Computed values

hexagonal bismuth phosphate in P3121, (11-20) facet by r2SCAN+rVV10 => surface energy σ 0.8 J m⁻²
monoclinic NaSrCaSiO4F in P21/c, (101) facet by r2SCAN meta-GGA => surface energy σ 0.8 J m⁻²
Li2RuO3 in C2/m, (10-1) surface by r2SCAN meta-GGA => surface energy σ 1.0 J m⁻²